At the r2SCAN level, Nb<sub>2</sub>O<sub>3</sub> (R-3) (600 K) shows a frequency at 50% cumulative lattice thermal conductivity for 100 nm grains of 75 cm^-1 and a frequency at 90% cumulative lattice thermal conductivity for 100 nm grains of 190 cm^-1.
At the r2SCAN+rVV10 level, LaRbSeS (R3m) (600 K) shows a frequency at 50% cumulative lattice thermal conductivity for 100 nm grains of 55 cm^-1 and a frequency at 90% cumulative lattice thermal conductivity for 100 nm grains of 101 cm^-1.
According to r2SCAN, YAsP<sub>4</sub> (P2<sub>1</sub>/m) (600 K) has a frequency at 50% cumulative lattice thermal conductivity for 100 nm grains of 73 cm^-1 and a frequency at 90% cumulative lattice thermal conductivity for 100 nm grains of 141 cm^-1.
According to r2SCAN, GdCuO3 (Pnma) (at 300 K) has a frequency at 50% cumulative lattice thermal conductivity for 100 nm grains of 83 cm^-1 and a frequency at 90% cumulative lattice thermal conductivity for 100 nm grains of 254 cm^-1.
According to r2SCAN+U, Na<sub>2</sub>Co(SeO<sub>4</sub>)<sub>2</sub>·2H<sub>2</sub>O (P-1) (300 K) has a frequency at 50% cumulative lattice thermal conductivity for 100 nm grains of 61 cm^-1 and a frequency at 90% cumulative lattice thermal conductivity for 100 nm grains of 172 cm^-1.
At the r2SCAN level, YN (P6<sub>3</sub>/mmc) (300 K) shows a frequency at 50% cumulative lattice thermal conductivity for 100 nm grains of 123 cm^-1 and a frequency at 90% cumulative lattice thermal conductivity for 100 nm grains of 229 cm^-1.
At the r2SCAN level, SnCd<sub>2</sub>GeP<sub>4</sub> (I-4) (600 K) shows a frequency at 50% cumulative lattice thermal conductivity for 100 nm grains of 49 cm^-1 and a frequency at 90% cumulative lattice thermal conductivity for 100 nm grains of 112 cm^-1.
According to r2SCAN+U, V<sub>4</sub>CaO<sub>9</sub> (P4/n) (300 K) has a frequency at 50% cumulative lattice thermal conductivity for 100 nm grains of 86 cm^-1 and a frequency at 90% cumulative lattice thermal conductivity for 100 nm grains of 346 cm^-1.